Computed values

Compound	Symmetry	System	Theory	Remark	Result	lab value
CuIn2	Fm-3m	-	HSE12s	-	calculated band gap 0.0 eV	-
rock-salt CdSe	-	Te<sub>Se</sub> defect, sublattice concentration 1/27	PBEsol	-	mean density of states in a window of roughly ±0.4 eV centred on E<sub>F</sub> 0.279 states/eV per atom	-
MgLa<sub>2</sub>Y	I-4m2	-	r2SCAN	-	lowest optical phonon frequency at Γ (imaginary shown as negative) 32.26 1/cm	-
Ba<sub>3</sub>Pt	Cmmm	-	r2SCAN+rVV10	-	E<sub>f</sub> -0.5 eV/atom	-
LiTa<sub>4</sub>C<sub>14</sub>S<sub>8</sub>	P3	-	r2SCAN+rVV10	-	density 5.15 g cm⁻³; ΔE vs. competing phases 29 meV atom⁻¹; E<sub>coh</sub> 6.81 eV/atom; total DOS at the Fermi energy 0.17 per eV per atom	-
Tl<sub>4</sub>CrBr<sub>6</sub>	P4/mnc	-	r2SCAN+U+rVV10	-	E<sub>f</sub> -1.0 eV/atom	-
CaCu<sub>4</sub>As<sub>2</sub>	P4<sub>2</sub>/mnm	-	r2SCAN	-	V/N 15 Å3/atom	-
Th<sub>5</sub>AsS<sub>4</sub>	Immm	-	r2SCAN	-	n(Th 6d) per atom summed over filled states 2.7; n(Th 5f) per atom summed over filled states 0.6; centroid of the occupied Th 5f PDOS (E<sub>F</sub> = 0) -1.98 eV; n(As 4s) per atom summed over filled states 1.3; centroid of the occupied As 4s PDOS (E<sub>F</sub> = 0) -11.20 eV; n(As 4p) per atom summed over filled states 3.5	-
amorphous Si<sub>20</sub>Al<sub>12.2</sub>Ca<sub>4.8</sub>O<sub>63</sub>	-	-	r2SCAN+rVV10	a learned potential made the glass; the cells have voids	density 2.51 g cm⁻³	-
IrAsS<sub>4</sub>	C2/m	-	r2SCAN + SOC	The undoped crystal's own electrons and holes change the coefficient by 10 μV/K or more up to 10¹⁹ per cm³ at 600 K and up to 10²⁰ at 900 K, and the second set's often at heavier doping and lower temperature too. Those values, of which some even have their sign reversed, hang on the gap, and on giving electrons and holes the same relaxation time. r2SCAN usually makes a gap too narrow. HSE06 gives these bands a gap of 0.91 eV	thermopower S (undoped, best-conducting direction, 300 K) -192 μV K⁻¹; thermopower S (undoped, best-conducting direction, 600 K) -82 μV K⁻¹; thermopower S (undoped, best-conducting direction, 900 K) -48 μV K⁻¹; 300 K undoped thermopower along the axis of second-highest σ -566 μV K⁻¹; 600 K undoped thermopower along the axis of second-highest σ -289 μV K⁻¹; 900 K undoped thermopower along the axis of second-highest σ -215 μV K⁻¹	-
eta-carbide-type Ti<sub>4</sub>Cu<sub>2</sub>O	-	-	r2SCAN	-	highest lattice vibrational frequency 460 1/cm; ⟨ω<sub>ph</sub>⟩ 245 1/cm; Θ<sub>D</sub> from the first moment of the phonon DOS 471 K; widest phononic band gap 95 1/cm; zero-point energy (ZPE) 45.6 meV atom⁻¹; constant-volume specific heat capacity at 298 K 0.459 kJ/(kg K)	-
Hf3Mo2Ga3	P63/mcm	-	r2SCAN	-	average QTAIM atomic volume of Hf 16.6 Å^3; average QTAIM atomic volume of Mo 17.3 Å^3; average QTAIM atomic volume of Ga 18.5 Å^3	-
Ti2FeRuCo2Al2	P-4m2	-	PBEsol	-	lowest optical phonon frequency at Γ (imaginary shown as negative) 191.8 1/cm	-
A15 Zr<sub>3</sub>Sn	Pm-3n	-	r2SCAN	-	mean phonon frequency ⟨ω⟩ for Zr atoms 129 1/cm; mean phonon frequency ⟨ω⟩ for Sn atoms 120 1/cm	-
TlMn<sub>3</sub>Br<sub>8</sub>	R-3m	-	HSE06	-	calculated band gap 0.0 eV	-
HfZrPtSe6	P3m1	-	LDA	-	V/N 22 Å3/atom	-
Y4PSe3	I4/mmm	-	r2SCAN	-	bulk elastic modulus 84 GPa	-
RbTmP<sub>4</sub>O<sub>12</sub>	P2<sub>1</sub>/c	V<sub>O</sub> defect, Wyckoff position 4e (0.16, 0.71, 0.1), at the chemical potential limit most favorable to the defect	r2SCAN with HSE06 band edges	-	formation energy with the Fermi level at midgap 1.21 eV	-
YInSn<sub>2</sub>Br<sub>8</sub>	P2/m	-	r2SCAN+rVV10	-	average Bader charge of Y 2.08 e; average Bader charge of In 0.75 e; average Bader charge of Sn 1.23 e; average Bader charge of Br -0.66 e	-
Rb<sub>2</sub>(O<sub>2</sub>)F<sub>2</sub>	P2<sub>1</sub>/c	-	r2SCAN	-	saturation magnetization 0.17 T	-
OsGa<sub>3</sub>	P4<sub>2</sub>/mnm	external pressure of 9 GPa	Hartree-Fock+SOC	-	calculated lowest direct bandgap 6.331 eV	-
C<sub>18</sub>H<sub>18</sub>N<sub>2</sub>O<sub>6</sub>	P-1	-	r2SCAN+rVV10	-	E<sub>f</sub> -0.3 eV/atom	-
Pd<sub>3</sub>PtSb<sub>4</sub>	P6<sub>3</sub>/mmc	-	r2SCAN	-	density 10.04 g cm⁻³; ΔE vs. competing phases 46 meV atom⁻¹; E<sub>coh</sub> 3.95 eV/atom; total DOS at the Fermi energy 0.43 per eV per atom	-
Cs<sub>3</sub>RbAu<sub>2</sub>P<sub>2</sub>	Pm	-	LDA	-	V/N 31 Å3/atom	-
ordered Sn<sub>0.125</sub>Ge<sub>0.75</sub>Si<sub>0.125</sub>	Amm2	-	HSE06	-	calculated band gap 0.2 eV	-
La3Ni4Sb4	Immm	-	r2SCAN	-	CIELAB lightness 71; CIELAB red-green coordinate a* 0.00; b* 3; chroma C* 3	-
V<sub>4</sub>CoGaC<sub>2</sub>	P-6m2	-	r2SCAN	-	density 6.56 g cm⁻³	-
chalcostibite CuSbS2	Pnma	In substituting for Sb, 1 in 8	HISS	-	calculated widest gap in the density of states around E<sub>F</sub> 1.399 eV; calculated E<sub>gap</sub> (HOMO-LUMO) 1.399 eV	undoped CuSbS2 (Pnma): band gap 1.5 eV (approximate)
SrPb<sub>2</sub>IrO<sub>6</sub>	P2<sub>1</sub>/c	-	r2SCAN	-	magnetic moment 0.0 Bohr magnetons per atom	-
P41212 Ti5Si4(101) on F-43m BP(110)	-	-	r2SCAN+rVV10	-	smallest cross-interface atomic separation 2.10 angstrom; interface dipole potential step ΔV -0.64 eV	-
K<sub>2</sub>YbHgF<sub>6</sub>	C2	-	r2SCAN	-	n(K 3p) per atom summed over filled states 6.0; centroid of the occupied K 3p PDOS (E<sub>F</sub> = 0) -13.17 eV; n(Yb 5d) per atom summed over filled states 1.0; centroid of the occupied Yb 5d PDOS (E<sub>F</sub> = 0) -5.06 eV; n(Yb 4f) per atom summed over filled states 13.1; centroid of the occupied Yb 4f PDOS (E<sub>F</sub> = 0) -1.86 eV	-
Ni<sub>7</sub>Ge	Fm-3m	-	r2SCAN	-	bulk elastic modulus 208 GPa	-